monoclinic Ir1 La8 Sn2 (C2/m)
functional: r2SCAN meta-GGA
energy above the convex hull: 64 meV per atom
E_coh per atom: 4.65 eV per atom
DOS at the Fermi level: 1.03 per eV per atom
Sommerfeld constant without mass enhancement: 26.7 mJ/(mol K²)
mass density: 7.25 g cm⁻³
ΔH_f (incl. SOC): -0.551 eV per atom